Sc5ZrNi4 [P4/mmm] by r2SCAN -> Sc–Ni nearest-neighbor distance 2.72 Å, minimum Zr–Zr interatomic distance 3.16 Å
AlIn3Sb4 [R3m], P_Sb (site 4 of 4), substitution level 1/16 by r2SCAN+D4 -> calculated widest band gap in the vicinity of the Fermi level 0.324 eV, calculated HOMO-LUMO energy gap ΔE_HL 0.324 eV
AlAuBaIn2 [I4mm] by r2SCAN -> 5p orbital population per Ba atom (occupied states) 6.0, centre of gravity of the occupied Ba 5p states with respect to the Fermi energy -13.59 eV, 5d orbital population per Au atom (occupied states) 9.6, centre of gravity of the occupied Au 5d states with respect to the Fermi energy -4.80 eV, 5s orbital population per In atom (occupied states) 1.2, centre of gravity of the occupied In 5s states with respect to the Fermi energy -5.38 eV
Ag3Cs2F12Na [R-3] by r2SCAN shifted to the HSE06 gap -> ordinary index n_o at 589 nm (E ⊥ c) 1.64, refractive index along the c axis at 589 nm 1.77
(011) AsO4Rb3 surface [Pnma], top layer Rb, then RbO, from the bulk band edges by r2SCAN -> surface ionization energy 4.5 eV
Br6CdGe2 [C2/m] by r2SCAN+rVV10 -> E_form -0.7 eV atom⁻¹
N2SiSr [Cmce] by r2SCAN -> magnetization M 0.0 Bohr magnetons per atom
Eu6NpO12 [R-3] by r2SCAN -> avg. Bader charge (Eu) 2.06 e, avg. Bader charge (Np) 2.78 e, avg. Bader charge (O) -1.26 e
BaMo2O11Se2 [Cmc21], absolute temperature 300 K by r2SCAN -> C_V 2.00 MJ/(m³ K)
Ir4Zr3 [R-3], Pd_Ir (14-fold site), substitution level 1/16 by r2SCAN -> DOS within ~0.4 eV of E_F 0.549 states/eV per atom
AsCu2NiS4 [I-42m] by r2SCAN -> magnetization M 0.0 Bohr magnetons per atom
ScTa5 [Cmmm], at 1 GPa by optPBE-vdW -> calculated band gap 0.0 eV
(101) B2C2Dy surface [P4/mbm], top layer BC, then BC by r2SCAN -> E_vac − E_F 4.0 eV
MgNbTeO6 [P-31c] by r2SCAN -> 2p orbital population per O atom (occupied states) 5.0, centre of gravity of the occupied O 2p states with respect to the Fermi energy -4.66 eV
C9H6CoN6O2 [C2/m] by HSE06 -> calculated band gap of the monolayer 2.69 eV
ClH8N4P [Pbcn] by r2SCAN+rVV10 -> avg. Bader charge (P) 3.68 e, avg. Bader charge (N) -1.66 e, avg. Bader charge (H) 0.47 e, avg. Bader charge (Cl) -0.77 e
D024 Pt3Zr [P63/mmc] by HISS -> DOS within ~0.4 eV of E_F 0.102 states/eV per atom
AlF6La [Fm-3m] by HSE06 (remark: doubtful: it includes the strain energy of another functional's geometry) -> E_form -4.0 eV atom⁻¹
C5H6S4 [C2/c] by r2SCAN+rVV10 -> G 4.5 GPa, elastic modulus 11.8 GPa, Poisson's ratio ν 0.32, calculated density 1.67 g cm⁻³, bulk modulus B 10.7 GPa, A_U 4.0
Co2Ga3Sc [Cmcm] by r2SCAN -> 11 component of the elastic stiffness tensor in Voigt notation 198 GPa, 12 component of the elastic stiffness tensor in Voigt notation 77.4 GPa, 13 component of the elastic stiffness tensor in Voigt notation 56.4 GPa, 22 component of the elastic stiffness tensor in Voigt notation 202 GPa, 23 component of the elastic stiffness tensor in Voigt notation 71.1 GPa, 33 component of the elastic stiffness tensor in Voigt notation 224 GPa
HfZr6Rh2 [C2/m] by r2SCAN -> imaginary part of the interband dielectric function at 3 eV 14, imaginary part of the interband dielectric function at 5 eV 11
Ba5Ta4O15 [P-3m1], electrons by r2SCAN + spin-orbit coupling -> Seebeck coefficient (1e+18 cm⁻³ doping, 300 K) -536 μV/K, Seebeck coefficient (1e+19 cm⁻³ doping, 300 K) -338 μV/K, Seebeck coefficient (1e+20 cm⁻³ doping, 300 K) -153 μV/K, Seebeck coefficient (1e+21 cm⁻³ doping, 300 K) -62 μV/K
FeNi12Cu3 [P4/mmm] by r2SCAN + spin-orbit coupling -> spin magnetization 0.71 T
Ag5Cu2 [C2/m] by r2SCAN -> unscreened intraband plasma energy 8.53 eV, minimum Drude plasma frequency over polarization directions 8.36 eV, plasmonic quality factor −ε_1/ε_2 at 633 nm 5.6, solar absorptance of an opaque sample 14 %, visible transmittance T_vis at a film thickness of 10 nm 54 %, width of the hyperbolic region 0.00 eV